Calculated properties

| compound | symmetry | case | method | remark | result |
|---|---|---|---|---|---|
| spinel magnesium scandium selenide | - | - | r2SCAN meta-GGA | - | heat of formation -1.8 eV/atom |
| amorphous SiO$_2$-ZrO$_2$-MgO (molar ratio 75:16:9) | - | - | r2SCAN with HSE06's shift | a learned potential made the glass | calculated Tauc gap energy E$_T$ 5.737 eV; refractive index at 633 nm 1.583 |
| P41212 TeO2(110) on C2/c LuNbO4(010) | - | - | r2SCAN+rVV10 with HSE06 band edges | - | VBO (TeO$_2$ − LuNbO$_4$) 1.20 eV; CBO (TeO$_2$ − LuNbO$_4$) 0.12 eV |
| I4$_1$/amd MoB(001) contact to Pnna GeAsSe(001) | - | - | r2SCAN+rVV10 with HSE06 band edges | this method failed a lab check: a barrier's change between two metals on one substrate | n-type Schottky barrier height 1.02 eV; p-type Schottky barrier height 1.26 eV |
| rhombohedral InGa$_3$BP$_5$ | R3m, no. 160 | -1.5% biaxial strain in the (11-20) plane | HSE06 hybrid DFT | - | calculated band-gap energy 0.9 eV |
| Fm-3m NdS(100) on Fm-3m BaSe(100) | - | - | r2SCAN+rVV10 | this method failed a lab check: work of separation | work of separation 0.516 J/m^2 |
| hexagonal CaMg$_6$Y | P$\bar{6}$m2, no. 187 | - | GGA-PBEsol | - | DOS near E$_F$ (about ±0.2 eV) 0.785 states/eV per atom; Hill-averaged shear modulus G$_H$ 14.40 GPa; modulus of elasticity (Hill average) 38.18 GPa; elastic stiffness c11 52.76 GPa; elastic stiffness c12 38.28 GPa; elastic stiffness c13 16.77 GPa |
| monoclinic SrCaNi | P2$_1$/m, no. 11 | - | r2SCAN+rVV10 | - | absolute value of eQV_zz/h at the calcium nucleus 2.34 MHz; highest Ca NQR frequency 0.459 MHz; principal EFG component V$_{zz}$ at the Ni site -1.22 ×10²¹ V/m²; (V$_{xx}$ − V$_{yy}$)/V$_{zz}$ at the Ni site 0.96; absolute value of eQV_zz/h at the nickel nucleus 4.77 MHz; highest Ni NQR frequency 2.73 MHz |